With rev-vdW-DF2, we obtain for tetradymite-type Sb2SeTe2 a density of 6.21 g cm⁻³, an E_compound − E_competing phases of -16 meV atom⁻¹ and a D(EF) of 0.00 per eV per atom. Calculations on MoS4Ta (Pm) with r2SCAN+rVV10 yield a density of 6.01 g cm⁻³, an E_compound − E_competing phases of 10 meV atom⁻¹, a cohesive energy per atom of 5.53 eV per atom and a D(EF) of 0.35 per eV per atom. Calculations on Mn2ScTaO6 (R3) with DFT-r2SCAN yield a density of 6.22 g cm⁻³, an E_compound − E_competing phases of 6 meV atom⁻¹ and a cohesive energy per atom of 6.39 eV per atom. Calculations on CoLiO8S2 (C2/m) with r2SCAN+U yield a density of 3.25 g cm⁻³ and an E_compound − E_competing phases of 24 meV atom⁻¹. Experimentally, O4SbV (P42/mnm) has a density of 5.98 g/cm³. Calculations on O4SbV (Cc) with r2SCAN+rVV10 yield a density of 5.36 g cm⁻³ and a cohesive energy per atom of 5.29 eV per atom. Calculations on CGe2Sc4 (I4/mmm) with DFT-r2SCAN yield a density of 4.21 g cm⁻³, an E_compound − E_competing phases of -10 meV atom⁻¹, a cohesive energy per atom of 5.39 eV per atom and a D(EF) of 0.08 per eV per atom. With DFT-r2SCAN, we obtain for filled skutterudite As12Ru4Sr a density of 7.38 g cm⁻³, an E_compound − E_competing phases of 11 meV atom⁻¹, a cohesive energy per atom of 4.09 eV per atom and a D(EF) of 0.27 per eV per atom. Measurements on MnUO4 (Imma) find a density of 7.38 g/cm³ (directly measured, about 2% below X-ray density). With r2SCAN+U, we obtain for MnUO4 (Imma) a density of 7.59 g cm⁻³ and an E_compound − E_competing phases of -22 meV atom⁻¹. Calculations on Pb2ScNbO6 (Cm) with r2SCAN+rVV10 yield a density of 7.84 g cm⁻³, an E_compound − E_competing phases of 6 meV atom⁻¹ and a cohesive energy per atom of 6.00 eV per atom. With r2SCAN+rVV10, we obtain for HgIF (P4/nmm) a density of 6.62 g cm⁻³, an E_compound − E_competing phases of 105 meV atom⁻¹ and a cohesive energy per atom of 1.92 eV per atom. With r2SCAN+rVV10, we obtain for Br2ClU (P21/m) a density of 6.31 g cm⁻³, an E_compound − E_competing phases of -3 meV atom⁻¹ and a cohesive energy per atom of 4.54 eV per atom. Calculations on Sn2SeS3 (R-3m) with DFT-r2SCAN yield a density of 4.47 g cm⁻³, an E_compound − E_competing phases of 10 meV atom⁻¹ and a cohesive energy per atom of 3.45 eV per atom. Experiment gives LiH (Fm-3m) a density of 0.776 g/cm³ (single crystal, 298 K, natural Li isotopes) and a cohesive energy of 112.5 kcal/mol (298 K). Calculations on LiH (P-6m2) with DFT-r2SCAN yield a density of 0.79 g cm⁻³, an E_compound − E_competing phases of 119 meV atom⁻¹ and a cohesive energy per atom of 2.31 eV per atom. In the lab, C2Th (monoclinic, C2/c) shows a density of 8.96 g/cm³ and a cohesive energy of 7.35 eV per atom (atomization energy from thermochemical data at 298 K). Calculations on tetragonal C2Th (P42/mmc) with DFT-r2SCAN yield a density of 8.82 g cm⁻³, an E_compound − E_competing phases of 364 meV atom⁻¹, a cohesive energy per atom of 7.09 eV per atom and a D(EF) of 0.56 per eV per atom. Calculations on Co2NbSb2Sc (Cm) with DFT-PBE yield a density of 7.63 g cm⁻³ and a cohesive energy per atom of 5.05 eV per atom. With DFT-r2SCAN, we obtain for BeOs2W (Fm-3m) a density of 17.66 g cm⁻³, an E_compound − E_competing phases of 84 meV atom⁻¹, a cohesive energy per atom of 7.10 eV per atom and a D(EF) of 0.12 per eV per atom.